Computed values

Sc2Ge2O7 (space group Fd-3m) was studied in r²SCAN, where its cell volume equals 887.0 Å³ and its number of atoms in the cell equals 88.